First-principles data

InKBr3 (P-3, No. 147) was studied in r2SCAN+rVV10, where its net magnetic moment equals 0.00 μB per formula unit.
Within r2SCAN+D4, HfSe3 (P21/m, No. 11) is found to have a magnetic moment of 0.00 μB per formula unit.
Sn3NiCo (P3m1, No. 156) was studied in r2SCAN, where its net moment equals 0.00 μB/formula unit.
Within PBEsol, RhIrFe2Ti4 (P4/mmm, No. 123) (remark: another spin order may be lower) is found to have a magnetic moment of 1.40 μB per formula unit.
Within r2SCAN, GaMg2Si2N5 (P21, No. 4) is found to have a net moment of 0.00 μB/formula unit.
Within r2SCAN+rVV10, BeYSi2 (Cmcm, No. 63) is found to have a net moment of 0.00 μB/formula unit.
Co3Ni5B4 (Amm2) was studied in PBEsol (remark: another spin order may be lower), where its magnetic moment equals 1.75 μB/formula unit.
MnGaGe (P4/nmm) was studied in PBEsol (remark: other calculations of this phase find no net moment), where its net moment equals 1.64 μB/formula unit.
Within HSE06, InVF3 (Pm-3m, No. 221) is found to have a total magnetic moment of 0.00 μB per formula unit.
ZrCa4N4 (P-43m, No. 215) was studied in r2SCANh, where its total spin moment equals 0.00 μB/formula unit.
Within r2SCAN, Th3Si2 (P4/mbm, No. 127) is found to have a total spin moment per formula unit of 0.00 μB.
K3Au4Te8 (P4/m) was studied in r2SCAN+rVV10, where its net magnetic moment equals 0.00 μB per formula unit.
LaFeRhO6 (P21/m) was studied in r2SCAN+U, where its total spin moment equals 0.00 μB/formula unit.
GaAg3SrSe4 (C2/m, No. 12) was studied in r2SCAN, where its total spin moment per formula unit equals 0.00 μB.
Within r2SCAN+rVV10, Hf2La2O7 pyrochlore is found to have a net moment of 0.00 μB/formula unit.
Within r2SCAN, Pd6AuZn (C2/m) is found to have a net magnetic moment per formula unit of 0.00 μB.